Pb2O3 [#167] / r²SCAN / cell volume V (hexagonal axes, Z = 6): 485.7 Å³
Mn3SnBi2 [#194] / r²SCAN / unit cell volume (Z = 2): 277.3 Å³
Au3Ag2In [#10] / PBEsol / unit cell volume (12 atoms): 210.6 Å³ / volume per atom: 17.55 Å³
chalcopyrite ZnGeAs2 / HSEsol / volume of the conventional unit cell: 353.3 Å³ / number of atoms in the cell: 16 / volume per atom: 22.08 Å³
Ni40IrTe32 [Pm] / r²SCAN / cell volume: 1394 Å³ / number of formula units Z: 1
4H-SnSe2 / PBE+D3(BJ) / cell volume V (6 atoms): 153.3 Å³ / volume per atom: 25.55 Å³
L21 TiCu2Al / PBEsol / cell volume (16 atoms): 212.5 Å³
NaRhO3 [#148] / r²SCAN / unit-cell volume (hexagonal axes): 365.4 Å³ / number of formula units Z: 6
Sr2Bi2S5 [P-3m1] / rev-vdW-DF2 / unit cell volume (9 atoms): 239.7 Å³
HfMoN2 [#59] / r²SCAN / volume of the conventional unit cell (8 atoms): 85.60 Å³
RbK2Br3 [#164] / SevenNet-l3i5+D3(BJ) (machine-learned potential) / unit cell volume: 222.8 Å³ / number of formula units Z: 1
BaCa3Si8 [#155] / r²SCAN / conventional cell volume (hexagonal axes): 808.7 Å³ / number of formula units Z: 3
SnVO3F [#29] / r²SCAN+rVV10 / unit cell volume: 271.2 Å³ / number of formula units Z: 4
Sn3Mg3S5Te [#156] / r²SCAN / conventional cell volume (12 atoms): 345.4 Å³ / volume per atom: 28.78 Å³
half-Heusler TiCoAs / LDA / volume of the unit cell (Z = 4): 166.0 Å³
AgHg2InS4 [#121] / r²SCAN+rVV10 / conventional cell volume: 398.6 Å³ / number of atoms in the cell: 16
CuMg2AlTe4 [#121] / r²SCAN+rVV10 / unit cell volume: 481.6 Å³ / number of atoms in the cell: 16
L12 PtCo3 / MEAM (force field) / conventional cell volume: 50.31 Å³ / number of atoms in the cell: 4
EuLu2Pt2 [Cmmm] / r²SCAN / cell volume V (10 atoms): 252.9 Å³
Pb5HgSSe5 [#146] / r²SCAN / unit-cell volume (hexagonal axes, Z = 3): 1240 Å³
rutile WO2 [P42/mnm] / PBE / cell volume V (Z = 2): 67.83 Å³
FePb2SeTe2 [C2/m] / PBEsol (remark: doubtful: the cells may differ in a second way, such as a distortion that only some of them made, so their differences needn't come from the stated change) / unit-cell volume: 667.1 Å³ / number of formula units Z: 4
CsB2C4 [#38] / r²SCAN / cell volume V (14 atoms): 216.9 Å³
MoO2Br2 [#42] / r²SCAN+rVV10 / conventional cell volume: 448.0 Å³ / number of atoms in the cell: 20